## CrFe₂ (space group No. 139)
r2SCAN results
real part of the dielectric constant at a wavelength of 633 nm: 8.9
ε″(633 nm): 23

## La₃Ni₂In₇ (space group No. 65)
r2SCAN results
imaginary dielectric function ε_2 (interband only) at 0.5 eV: 49
imaginary dielectric function ε_2 (interband only) at 0.75 eV: 49
imaginary dielectric function ε_2 (interband only) at 1 eV: 48
imaginary dielectric function ε_2 (interband only) at 1.25 eV: 36
imaginary dielectric function ε_2 (interband only) at 1.5 eV: 20
imaginary dielectric function ε_2 (interband only) at 2 eV: 17

## In (110) on top of YB₁₂ (100)
r2SCAN+rVV10 results
work of separation W_sep: 2.15 J m-2
minimum atom–atom distance between film and substrate: 2.37 Å
Φ(In) − Φ(YB₁₂): -1.02 eV

## AgMg₃(CO₃)₄ (space group No. 5)
r2SCAN results
energy above hull (E_hull): 22 meV per atom
E_coh: 5.49 eV/atom
mass density: 3.46 g/cc

## V5Pd (space group Cmmm)
r2SCAN results
lowest q = 0 optical phonon frequency ν_opt (minus sign if imaginary): 144.2 cm⁻¹

## Ca₆SnO₈ (space group No. 225), at T = 300 K
r2SCAN results
median heat-carrier MFP: 57 nm
median speed of heat-carrying phonons: 4.0 km/s
τ_median of heat-conducting phonons: 13 ps

## Li2CaO (space group P4/nmm)
phonons alone in r2SCAN, at 300 K results
electron mean free path λ at 300 K (r2SCAN): 9.9 nm

## CsFeZrSe3 (space group P21/m)
r2SCAN+rVV10 shifted to the HSE06 gap results
theoretical blueshift of the absorption onset from the bandgap: 0.01 eV
direct absorption edge (α = 10 μm⁻¹): 2.04 eV
absorption coefficient at 589 nm from direct transitions: 13 per μm
theoretical maximum power conversion efficiency of a 0.5 μm thick solar cell from direct absorption: 28.3 %

## V₂Cu₃Zn (space group No. 123)
PET-OMAD-S (machine-learned potential) results
lowest q = 0 optical phonon frequency ν_opt (minus sign if imaginary): 98.31 cm⁻¹

## Zr₂CuSb₃ (space group No. 115)
r2SCAN results
product of resistivity and electron mean free path along the least favourable axis: 56.5 ×10⁻¹⁶ Ω m²

## SrSnV2O8 (space group C2/c), N on O's site, site 8f at 0.23 0.23 0.21
r2SCAN with HSE06 band edges results
remark: further charges may be stable
ZPL energy for electron capture by the 0 charge state: 2.48 eV
E_rel (e⁻ capture at q = 0): 0.95 eV
mean phonon energy ħω for electron capture at q = 0: 72 meV
lower-bound estimate of the Huang–Rhys parameter S for electron trapping in charge state 0: 13.1
classical electron capture barrier for charge state 0: 0.62 eV
peak emission energy E_em for electron capture at charge 0 (if radiative): 1.53 eV

## MgSnBi2 (space group I-42d)
r2SCAN+rVV10 results
CIE 1976 lightness: 68
a*: -1
colour coordinate b*: -5
CIELAB chroma: 5

## YTiSi₂O₇ (space group No. 5)
r2SCAN+U results
volume per atom: 11.9 Å³ per atom

## Sc₅Te₂ (space group No. 63), neutral scandium vacancy (site 2 of 5), 28 atoms per supercell
LDA results
average DOS within approximately ±0.4 eV of the Fermi level: 1.050 states/eV per atom

## Ti₂Ni₂GaSb (space group No. 122), nickel vacancy
r2SCAN with HSE06 band edges results
E(+1/+2) - E_VBM: 0.07 eV
E_CBM - E(+1/+2): 0.65 eV
E(0/+1) - E_VBM: 0.21 eV
E_CBM - E(0/+1): 0.50 eV

## Ca4Nb2O9 (space group P21/c), Li on Ca's site, site 4e at 0.38 0.02 0.07
r2SCAN with HSE06 band edges results
number of unpaired spins in charge state +2: 1
number of unpaired spins in charge state +1: 0.00
number of unpaired spins in charge state 0: 1
number of unpaired spins in charge state -1: 0.00

## FeCo8 (space group I4/mmm)
r2SCAN results
maximum local magnetic moment: 2.95 Bohr magnetons
μ_0M_s: 2.07 T
spin polarization ratio at the Fermi energy (absolute value): 60 %
magnetic energy difference ΔE = E_other − E_FM (lowest-energy other order): 175.4 meV per magnetic atom

## Pd₇InBi₂As₂ (space group No. 12)
r2SCAN results
nearest-neighbour bond length d(Pd–As): 2.46 Å
nearest-neighbour bond length d(Pd–Bi): 2.83 Å
nearest-neighbour bond length d(Pd–In): 2.84 Å

## interface of AlP₁₋ₓSbₓ (x = 0.125) with GaAs on GaAs(001)
HSE06 + SOC results
conduction-band offset (GaAs minus AlP₀.₈₇₅Sb₀.₁₂₅): 0.239 eV
valence-band offset (AlP₀.₈₇₅Sb₀.₁₂₅ minus GaAs): -0.538 eV
theoretical bandgap of AlP₀.₈₇₅Sb₀.₁₂₅: 1.603 eV
theoretical bandgap of GaAs: 1.304 eV

## Nb₂Se₉ (010) on top of AlGaAs₂ (100) [zincblende (110)]
r2SCAN+rVV10 results
work of separation W_sep: 0.70 J m-2
minimum atom–atom distance between film and substrate: 2.40 Å
interfacial dipole energy: 0.09 eV

## Sr₅Ca₂ (space group No. 15)
r2SCAN results
ω_p: 0.80 eV
v_F,rms: 1.77 ×10⁵ m/s
figure of merit ρ_0λ: 155 ×10⁻¹⁶ Ω m²
ħω_p,min: 0.60 eV
Drude plasma energy (maximum over directions): 1.07 eV
product of bulk resistivity and mean free path (ρ_0λ) along the optimal axis: 90.4 ×10⁻¹⁶ Ω m²

## Ti₆O (space group No. 163), at T = 600 K
r2SCAN results
median heat-carrier MFP: 11 nm
median speed of heat-carrying phonons: 3.4 km/s
τ_median of heat-conducting phonons: 3.4 ps

## BaPtP₂O₇ (space group No. 62)
r2SCAN results
remark: has imaginary modes; without LO-TO splitting
highest Γ-point phonon frequency: 1247 cm⁻¹

## NiPt₂Te₄ (space group No. 12)
r2SCAN results
average net Bader charge per Ni atom: 0.18 e
average net Bader charge per Pt atom: -0.44 e
average net Bader charge per Te atom: 0.18 e

## K₂AgSb₃O₉ (space group No. 201), silicon dopant on an antimony site
r2SCAN with HSE06 band edges results
remark: further charges may be stable
E(−1/0) - E_VBM: 1.60 eV
E_CBM - E(−1/0): 1.32 eV

## MgHg₂Te₃ (space group No. 9)
HSE06 + SOC results
intrinsic S at 600 K: -463 μV K⁻¹
intrinsic S at 900 K: -303 μV K⁻¹

## Ag4SnBi (space group F-43m)
HSE06 results
ΔH_f: 0.07 eV/atom

## B2 TiRu, shear strain of +6.75% between the [001] and [110] directions
PET-OMAD-S (machine-learned potential) results
lowest q = 0 optical phonon frequency ν_opt (minus sign if imaginary): 202.5 cm⁻¹

## MgInF₃ (space group No. 221)
r2SCAN + SOC results
magnitude of the valence-band spin splitting: 0.00 meV
VB spin-splitting coefficient α: 0.00 eV Å
spin splitting of the conduction band: 0.00 meV
spin-splitting parameter α of the conduction band: 0.00 eV Å

## two-layer pseudowollastonite (CaSiO3) (space group C2/c), +2.4% uniaxial strain along [001]
PBEsol results
lowest q = 0 optical phonon frequency ν_opt (minus sign if imaginary): 68.91 cm⁻¹
relative permittivity ε_r (electronic contribution, averaged over directions): 2.913
polarization-averaged long-wavelength refractive index: 1.707
measured: unstrained CaSiO3 (pseudowollastonite, C2/c): refractive index = 1.611 (at 589 nm)

## SrFeBi₂O₆ (space group No. 146), parallel spins
MS-B86bl results
largest on-site spin moment: 3.984 Bohr magnetons

## MgIr4ZnGa2 (space group P4/mmm)
r2SCAN results
C_abs/V of a small sphere in water (400–700 nm): 17 μm²/μm³
C_abs/V of a small sphere in water (700–1350 nm): 9.7 μm²/μm³